When F (space group P63/m) (at 4 GPa) is calculated with HSE06+D3 (remark: doubtful: two programs disagree under rVV10), the change in volume is -26.95 %.
We ran r²SCAN on CdPb₃Se₄ (space group I4/mmm, No. 139) (at 6 GPa) and found that its change in volume is -8.725 %.
When Al₄Cu₂Ag (space group R3̄m, No. 166) (at 8 GPa) is calculated with r²SCAN, the change in volume is -6.106 %.
When O (space group P42/mnm) (at 2 GPa) is calculated with HSE06+D3, the change in volume is -20.90 %.